Y$_2$CrSbO$_7$ in Imma, No. 74, at 600 K by r2SCAN+U → lattice thermal conductivity κ$_L$ 2.2 W/(m K), lattice thermal conductivity without isotope scattering 2.2 W/(m K), polycrystalline lattice thermal conductivity (100 nm grain size) 1.9 W/(m K), lattice heat diffusivity 0.69 mm²/s, C$_V$ per unit volume 3.18 MJ/(m³ K), heat-capacity-weighted phonon–phonon linewidth in per cent of frequency 7.0
barium hafnium arsenide (Ba$_4$HfAs$_4$) in P4$_2$/nmc, No. 137, at 300 K by r2SCAN+rVV10 → lattice thermal conductivity κ$_L$ 1.3 W/(m K), lattice thermal conductivity without isotope scattering 1.3 W/(m K), polycrystalline lattice thermal conductivity (100 nm grain size) 0.90 W/(m K), lattice heat diffusivity 1.1 mm²/s, C$_V$ per unit volume 1.15 MJ/(m³ K), heat-capacity-weighted phonon–phonon linewidth in per cent of frequency 2.5
ScVSbO$_6$ in C2/c, No. 15, at 600 K by r2SCAN+U → κ$_{lat}$ (a axis) 3.7 W/(m K), κ$_{lat}$ (b axis) 3.2 W/(m K), κ$_L$ along c 2.8 W/(m K)
paulmooreite (Pb$_2$As$_2$O$_5$), at 300 K by r2SCAN → κ$_{lat}$ (a axis) 0.99 W/(m K), κ$_{lat}$ (b axis) 1.1 W/(m K), κ$_L$ along c 0.94 W/(m K)
zirconium oxide (Zr$_3$O) in P6$_3$22, No. 182, at 600 K by r2SCAN (remark: metallic, and in good metals electrons carry most of the heat; by r2SCAN, their part is 6.6 W/(m K) at 300 K; the lattice part leaves out scattering by electrons, so may be too high) → κ$_{lat}$ (a axis) 4.8 W/(m K), κ$_{lat}$ (b axis) 4.8 W/(m K), κ$_L$ along c 7.6 W/(m K)
Ga4GeSb2Te in I-42m, at 600 K by r2SCAN+rVV10 → lattice thermal conductivity κ$_L$ 6.0 W/(m K), lattice thermal conductivity without isotope scattering 6.1 W/(m K), polycrystalline lattice thermal conductivity (100 nm grain size) 3.4 W/(m K), lattice heat diffusivity 4.0 mm²/s, C$_V$ per unit volume 1.50 MJ/(m³ K), heat-capacity-weighted phonon–phonon linewidth in per cent of frequency 1.9
Y$_2$CSe in R3m, No. 160, at 300 K by r2SCAN → lattice thermal conductivity κ$_L$ 9.4 W/(m K), lattice thermal conductivity without isotope scattering 9.8 W/(m K), polycrystalline lattice thermal conductivity (100 nm grain size) 6.6 W/(m K), lattice heat diffusivity 5.1 mm²/s, C$_V$ per unit volume 1.84 MJ/(m³ K), heat-capacity-weighted phonon–phonon linewidth in per cent of frequency 1.6
sodium holmium selenide (NaHoSe$_2$) in R-3m, No. 166, at 600 K by r2SCAN+rVV10 → κ$_{lat}$ (a axis) 2.3 W/(m K), κ$_{lat}$ (b axis) 2.3 W/(m K), κ$_L$ along c 0.84 W/(m K)
MgHgSe2 in Cm, at 300 K by r2SCAN+rVV10 → κ$_{lat}$ (a axis) 1.2 W/(m K), κ$_{lat}$ (b axis) 1.0 W/(m K), κ$_L$ along c 1.1 W/(m K)
Rb2Li2GeO4 in P-1, at 300 K by r2SCAN → κ$_{lat}$ (a axis) 1.4 W/(m K), κ$_{lat}$ (b axis) 1.3 W/(m K), κ$_L$ along c 1.1 W/(m K)
Ba$_3$(BO$_3$)As in P6$_3$/mmc, No. 194, at 300 K by r2SCAN → κ$_{lat}$ (a axis) 1.8 W/(m K), κ$_{lat}$ (b axis) 1.8 W/(m K), κ$_L$ along c 1.3 W/(m K)
Sc$_3$AsTe$_3$ in P6$_3$/m, No. 176, at 600 K by r2SCAN+rVV10 (remark: metallic, and in good metals electrons carry most of the heat; the lattice part leaves out scattering by electrons, so may be too high) → lattice thermal conductivity κ$_L$ 1.4 W/(m K), lattice thermal conductivity without isotope scattering 1.4 W/(m K), polycrystalline lattice thermal conductivity (100 nm grain size) 1.1 W/(m K), lattice heat diffusivity 1.0 mm²/s, C$_V$ per unit volume 1.35 MJ/(m³ K), heat-capacity-weighted phonon–phonon linewidth in per cent of frequency 3.5
WRu3 in P-6m2, at 600 K by r2SCAN (remark: metallic, and in good metals electrons carry most of the heat; by r2SCAN, their part is 40 W/(m K) at 300 K; the lattice part leaves out scattering by electrons, so may be too high) → lattice thermal conductivity κ$_L$ 8.9 W/(m K), lattice thermal conductivity without isotope scattering 9.7 W/(m K), polycrystalline lattice thermal conductivity (100 nm grain size) 7.5 W/(m K), lattice heat diffusivity 3.1 mm²/s, C$_V$ per unit volume 2.89 MJ/(m³ K), heat-capacity-weighted phonon–phonon linewidth in per cent of frequency 0.93
gallium rhodium fluoride (GaRhF$_6$) in R-3, No. 148, at 600 K by r2SCAN → κ$_{lat}$ (a axis) 6.9 W/(m K), κ$_{lat}$ (b axis) 6.9 W/(m K), κ$_L$ along c 9.9 W/(m K)
zinc aluminum sulfide (Zn$_2$Al$_2$S$_5$) in P2$_1$, No. 4, at 600 K by r2SCAN → κ$_{lat}$ (a axis) 3.9 W/(m K), κ$_{lat}$ (b axis) 4.8 W/(m K), κ$_L$ along c 3.6 W/(m K)
aluminum vanadate (AlVO$_4$) in Cmcm, No. 63, at 600 K by r2SCAN → κ$_{lat}$ (a axis) 11 W/(m K), κ$_{lat}$ (b axis) 9.5 W/(m K), κ$_L$ along c 9.1 W/(m K)
ScNbSi$_2$O$_8$ in I-4m2, No. 119, at 300 K by r2SCAN → lattice thermal conductivity κ$_L$ 16 W/(m K), lattice thermal conductivity without isotope scattering 16 W/(m K), polycrystalline lattice thermal conductivity (100 nm grain size) 10 W/(m K), lattice heat diffusivity 6.0 mm²/s, C$_V$ per unit volume 2.63 MJ/(m³ K), heat-capacity-weighted phonon–phonon linewidth in per cent of frequency 1.0
yttrium chloride (YCl$_3$) in C2/m, No. 12, at 300 K by r2SCAN+rVV10 → κ$_{lat}$ (a axis) 1.3 W/(m K), κ$_{lat}$ (b axis) 1.2 W/(m K), κ$_L$ along c 0.60 W/(m K)
V6C5 in P3112, at 600 K by r2SCAN (remark: metallic, and in good metals electrons carry most of the heat; by PBEsol, their part is 13 W/(m K) at 300 K; the lattice part leaves out scattering by electrons, so may be too high) → κ$_{lat}$ (a axis) 21 W/(m K), κ$_{lat}$ (b axis) 21 W/(m K), κ$_L$ along c 19 W/(m K)
yttrium copper fluoride (YCuF$_6$) in R-3, No. 148, at 300 K by r2SCAN → lattice thermal conductivity κ$_L$ 2.9 W/(m K), lattice thermal conductivity without isotope scattering 2.9 W/(m K), polycrystalline lattice thermal conductivity (100 nm grain size) 2.1 W/(m K), lattice heat diffusivity 1.1 mm²/s, C$_V$ per unit volume 2.54 MJ/(m³ K), heat-capacity-weighted phonon–phonon linewidth in per cent of frequency 3.7
Sr$_6$CaSn(BO$_3$)$_6$ in R-3, No. 148, at 600 K by r2SCAN → lattice thermal conductivity κ$_L$ 1.1 W/(m K), lattice thermal conductivity without isotope scattering 1.1 W/(m K), polycrystalline lattice thermal conductivity (100 nm grain size) 1.0 W/(m K), lattice heat diffusivity 0.38 mm²/s, C$_V$ per unit volume 2.85 MJ/(m³ K), heat-capacity-weighted phonon–phonon linewidth in per cent of frequency 6.8
GeSbS in Pnna, No. 52, at 300 K by r2SCAN+rVV10 → κ$_{lat}$ (a axis) 3.6 W/(m K), κ$_{lat}$ (b axis) 3.1 W/(m K), κ$_L$ along c 0.67 W/(m K)
NiPtIrO6 in P-31c, at 300 K by r2SCAN+U → κ$_{lat}$ (a axis) 17 W/(m K), κ$_{lat}$ (b axis) 17 W/(m K), κ$_L$ along c 8.4 W/(m K)
barium mercury oxide (BaHgO$_2$) in R-3m, No. 166, at 600 K by r2SCAN → κ$_{lat}$ (a axis) 2.7 W/(m K), κ$_{lat}$ (b axis) 2.7 W/(m K), κ$_L$ along c 4.5 W/(m K)